Simulation summary

Ti3GaN (Cmcm)
functional: r²SCAN
elastic constant (C44): 109 GPa
elastic constant (C55): 132 GPa
elastic constant (C66): 147 GPa

tetragonal molybdenum digermanide
functional: G0W0@r2SCAN
lifetime of electrons at 2 eV by G0W0: 16.2 fs
inelastic mean free path of electrons at 2 eV by G0W0: 8.0 nm
inelastic mean free path of electrons at 5 eV by G0W0: 2.1 nm
lifetime of holes at 2 eV by G0W0: 15.8 fs
inelastic mean free path of holes at 2 eV by G0W0: 5.6 nm

KFeCl2F (P4/mmm)
functional: r2SCAN+U
energy above hull: 0.0 meV/atom
density: 2.98 g/cm³

LaAuZn11 (C2/m)
functional: r²SCAN
elastic constant (C46): 2.1 GPa

MgSn(BO3)2 (R-3), interstitial H
functional: r2SCAN with HSE06 band edges
zero phonon line (hole capture at charge -1): 4.05 eV
relaxation energy (hole capture at charge -1): 2.05 eV
mean phonon energy (hole capture at charge -1): 89 meV
lower bound on the Huang Rhys factor (hole capture at charge -1): 23.1
classical barrier to nonradiative capture (hole capture at charge -1): 0.49 eV
emission peak if radiative (hole capture at charge -1): 2.00 eV

TiWIr6 (P-6m2)
functional: r²SCAN
permittivity at 633 nm (ε1): 21
permittivity at 633 nm (ε2): 33

Cu2HfTeSe2 (C2/m)
functional: r²SCAN
field gradient Vzz (Hf): -11.5 ×10²¹ V/m²
field gradient's asymmetry (Hf): 0.65
quadrupole coupling size (Hf): 936 MHz
highest NQR line (Hf): 192 MHz
field gradient Vzz (Te): -11.1 ×10²¹ V/m²
field gradient's asymmetry (Te): 0.43

Zn2PbN (P6_3/mmc)
functional: r²SCAN
density: 8.97 g/cm³
energy above competing phases: 230 meV/atom
cohesive energy: 2.43 eV/atom
states at Fermi level: 0.33 per eV per atom

Sc2ZrZn (P4/mmm)
functional: WC
mean Fermi velocity: 2.396 10⁵ m/s

NaTaOCl4 (C2), -1.6% biaxial strain in the (100) plane
functional: DD-RSH-CAM
calculated band gap: 5.19 eV

NiZrTeO6 (P-31c)
functional: r2SCAN+U
net moment: 0.00 μB/atom

TaVSi2Sb2 (P4mm)
functional: PET-OMat-S (machine-learned potential)
lowest optical phonon at the zone centre (negative if imaginary): 115.0 cm⁻¹

CaLaFeO4 (P4/nmm)
functional: r2SCAN+U
net moment: 0.00 μB/atom

MgNi8Pt19Ag6Au2(0001) slab (P-3m1), slab: large
functional: RPBE
adsorption energy of O by RPBE: 2.48 eV
adsorption energy of OOH by RPBE: 4.42 eV
adsorption energy of O less that of OOH by RPBE: -1.93 eV

Cu5GaAl2(100) slab (I4/mmm), 10.5 Å film
functional: N12
remark: doubtful: it includes the strain energy of another functional's geometry
surface energy: 1.27 J/m2

BaBiSbO6 (P-31c), N on O's site
functional: r2SCAN with HSE06 band edges
zero phonon line (hole capture at charge -1): 2.41 eV
relaxation energy (hole capture at charge -1): 0.70 eV
mean phonon energy (hole capture at charge -1): 40 meV
lower bound on the Huang Rhys factor (hole capture at charge -1): 17.3
classical barrier to nonradiative capture (hole capture at charge -1): 1.04 eV
emission peak if radiative (hole capture at charge -1): 1.71 eV

MnPdNiGa (I-4m2)
functional: PBEsol+DMFT
largest lasting moment of a d shell in the paramagnet: 3.687 μB
largest instantaneous moment of a d shell: 3.812 μB

Au7P10I (P-31m), at 300 K
functional: r²SCAN
median free path (heat carriers): 19 nm
median speed (heat carriers): 1.6 km/s
median lifetime (heat carriers): 13 ps

Hf2CoCuGe2 (P3m1)
functional: HSE06
calculated band gap: 0.00 eV

RhIr2Al8 (Immm)
functional: r²SCAN
mean Bader basin volume (Rh): 28.6 Å³
mean Bader basin volume (Ir): 37.8 Å³
mean Bader basin volume (Al): 7.4 Å³

ordered Cd0.5Zn0.5F2 (I4_1/a)
functional: HSE06
calculated least direct gap: 5.97 eV

silver selenate (Fddd), valence-band holes
functional: HSE06 + spin-orbit coupling
Seebeck coefficient at 300 K (doping 1e+18 per cm³): 768 μV/K
Seebeck coefficient at 300 K (doping 1e+19 per cm³): 570 μV/K
Seebeck coefficient at 300 K (doping 1e+20 per cm³): 372 μV/K
Seebeck coefficient at 300 K (doping 1e+21 per cm³): 176 μV/K

Si3P4 (P31c)
functional: rev-vdW-DF2
calculated band gap: 0.81 eV

CoFeCrO4 (P4_1)
functional: r2SCAN+U
net moment: 0.14 μB/atom
experiment: CoFeCrO4 (spinel, Fd-3m): saturation moment per atom 0.143 μB

tetragonal ZnV2O4, +3% biaxial strain in the (001) plane
functional: GGA-PBEsol
net moment: 0.00 μB/atom

Ca3MgTe4 (R-3m)
functional: r²SCAN
bulk modulus: 42 GPa

Ca2Mn2O2SSe (P1), Va_Mn^{0} defect (9-fold site), 32-atom cell
functional: LC-ωPBE
remark: doubtful
calculated widest gap near the Fermi level: 6.117 eV

Ca3OTe2 (P-3m1)
functional: GGA-PBEsol
volume: 24.4 Å³/atom

CdZnGe2As4 (I-4), at 300 K
functional: r²SCAN
lattice thermal conductivity (a): 10 W/(m K)
lattice thermal conductivity (b): 10 W/(m K)
lattice thermal conductivity (c): 10 W/(m K)

GeSi2S6 (C2/c)
functional: r2SCANh
energy of formation: -0.59 eV/atom

Sc2Hf2C3Cl2 (P-3m1)
functional: r²SCAN
volume: 15.7 Å³/atom

Ca3As2P (P-62m), electron carriers
functional: HSE06 + spin-orbit coupling
Seebeck coefficient at 600 K (doping 1e+18 per cm³): -398 μV/K
Seebeck coefficient at 600 K (doping 1e+19 per cm³): -355 μV/K
Seebeck coefficient at 600 K (doping 1e+20 per cm³): -180 μV/K
Seebeck coefficient at 600 K (doping 1e+21 per cm³): -49 μV/K